Calculated properties

| formula | space group | functional | result |
|---|---|---|---|
| CaBaAsI | R3m, rhombohedral | r2SCAN+rVV10 | cell volume V (hexagonal axes, Z = 3) 427.1 Å³ |
| Ir<sub>4</sub>BaSi<sub>4</sub> | I4/m, tetragonal | GGA-PBEsol | cell volume V (Z = 2) 313.2 Å³ |